| Formula | Symmetry | Functional | Superconducting temperature by anisotropic Eliashberg theory [K] |
|---|---|---|---|
| lanthanum gallium iodide La2Ga2I | P63/mmc | anisotropic Eliashberg theory in PBEsol | 0.0 |
| thorium platinum boride ThPt3B | P4mm | anisotropic Eliashberg theory in PBEsol | 0.5 |
| hafnium phosphide HfP | Fm-3m | anisotropic Eliashberg theory in PBEsol | 3.6 |
| BaIr2BP | I4mm | anisotropic Eliashberg theory in PBEsol | 0.0 |
| ScZn2 | P63/mmc | anisotropic Eliashberg theory in PBEsol | 1.5 |
| CaGa2Al2 intermetallic | I4/mmm | anisotropic Eliashberg theory in PBEsol | 0.7 |
| BaCuAg intermetallic | P-6m2 | anisotropic Eliashberg theory in PBEsol | 0.0 |
| Ba3Au | P-3m1 | anisotropic Eliashberg theory in PBEsol | 0.1 |